Calculated properties

Formula, Symmetry, Case, Method, Result
CuMgBO3, No. 11, -, "an independent-particle absorption spectrum (r²SCAN+rVV10, shifted to HSE06's gap)", birefringence Δn at 589 nm 0.380; refractive index n (λ = 589 nm) 2.10; theoretical energy of the absorption threshold above the fundamental gap 0.62 eV
AuI2Br, No. 92, -, r²SCAN+rVV10, cell volume per atom 33.8 Å3/atom
sodium magnesium tin telluride Na2MgSnTe4, No. 121, -, G₀W₀@r²SCAN (with r²SCAN's spin-orbit coupling added), theoretical lowest direct G₀W₀ quasiparticle gap including SOC 2.02 eV; theoretical G₀W₀+SOC gap difference Eg(direct) − Eg(fundamental) 0.00 eV
Au-Pd-In compound AuPd2In, No. 164, -, PET-OMAD-S (machine-learned potential), modulus of rigidity (Hill average) 35.46 GPa; polycrystalline Young's modulus (Hill) 98.23 GPa; elastic constant C11 158.4 GPa; elastic constant C12 116.8 GPa; elastic constant C13 127.8 GPa; elastic constant C33 267.1 GPa
Al2BSb3, No. 156, -, PBEsol, elastic constant C33 139.9 GPa; elastic constant C44 29.14 GPa; Poisson's ratio (Voigt–Reuss–Hill average) 0.270; Vickers hardness (empirical model) 5.055 GPa; isotropic aggregate VP 4.769 km/s; vt (polycrystal) 2.678 km/s
Mn5H2F8, No. 60, -, r²SCAN+U, largest altermagnetic band splitting 0.02 eV; avg. altermagnetic splitting ΔE_avg 0.000 eV; E(lowest non-altermagnetic order) − E(lowest altermagnetic order) 2.1 meV per magnetic atom
Mg2AgZn3, P63/mmc, -, r2SCAN, crystal density 5.86 g/cm^3; E_coh 1.95 eV atom⁻¹; electronic DOS g(EF) 0.25 per eV per atom
BaLu(BO3)(CO3), No. 11, -, PBE, crystal density 5.45 g/cm^3; energy relative to the most stable decomposition products 21 meV/atom; E_coh 6.54 eV atom⁻¹
cesium rubidium telluride Cs3RbTe, No. 221, nonmagnetic calculation, PBE, E_form -0.55 eV atom⁻¹
Cs-Cd-In compound CsCdIn6, No. 166, -, r2SCAN, "RMS Fermi velocity vF,rms 4.52 10⁵ m/s; ratio of the second-smallest to the smallest plasma frequency 1.0"
NaMn2AsTe, No. 107, -, r2SCAN, cell volume per atom 24.9 Å3/atom
titanium tungsten oxide TiWO4, No. 119, "(001) biaxial strain, ε = -1.5%", PBEsol, "density of states N(E) averaged over approximately EF ± 0.2 eV 0.270 states/eV per atom; E(ε) − E(0) 12.26 meV/atom; average in-plane normal stress (+ tensile, − compressive) -12.35 GPa"